CuAtO3(OH) (space group Pnma)
functional: r2SCAN+U
net magnetization: 0.00 μB/atom

4H-SiC (space group P63mc), interstitial Ru
functional: r2SCAN with HSE06 band edges
(-1/-2) charge transition level above the VBM: 2.60 eV
(-1/-2) charge transition level below the CBM: 0.55 eV

RhPtZn6 (space group Pmm2)
functional: r²SCAN
colour parameter L*: 81
CIE 1976 a* coordinate: 0.00
CIELAB b* (+ yellow, − blue): 8
CIELAB chroma C*: 8

Sc-Co-Zn compound Sc3Co7Zn2 (space group R-3m)
functional: r²SCAN
partial DOS of Sc 3d states at E_F per eV and Sc atom: 0.38
partial DOS of Co 3d states at E_F per eV and Co atom: 0.78
partial DOS of Zn 3d states at E_F per eV and Zn atom: 0.015